Computed values

formula	symmetry	theory	Reuss bulk modulus at 300 K by r2SCAN with dispersion forces [GPa]
CsKNa2Te2	P4mm	r2SCAN+rVV10, Reuss's bound at 300 K	16.3